Task: estimate the MS-PBEl result for Ga₃InFe₂Se₈ (space group C2) (ferromagnetic (001) sheets with alternating magnetization) (remark: doubtful: it includes the strain energy of another functional's geometry).
Answer: relative energy vs. the run started from ferromagnetic order -14.93 meV per Fe atom